Calculated properties

At the hybrid DFT (HSE06) level, Na2MnF6 (P-31m) (spins alternating (10-10) planes) shows a maximum atom-resolved spin moment of 2.662 μB and an energy difference ΔE with respect to the ferromagnetically initialised state of -0.02 meV per Mn atom.